AsBaS₂ [C2, #5]; r2SCAN with spin–orbit coupling; Eg (r2SCAN+SOC) 1.57 eV